Computed values

At the r2SCAN+rVV10 level, the (10-1) surface of Cs6TlPb5Br18 (P-1) (remark: may be polar) shows an E_surf of 0.26 J/m².
According to DFT-r2SCAN, the (100) surface of CaF2 (Pnma) (ending in F over F and 2 Ca) has an E_surf of 0.74 J/m². Experiment gives CaF2 (Fm-3m) a surface energy of 0.45 J/m² (experimental).
At the DFT-r2SCAN level, the (02-21) rhombohedral Os3RhTe8 surface (R-3) shows an E_surf of 1.08 J/m².
According to vdW-DF-C09, the (0 0 1) orthorhombic V3Ti surface (Cmcm) (10.5 Å film) (remark: doubtful: it includes the strain energy of another functional's geometry) has an E_surf of 2.69 J/m².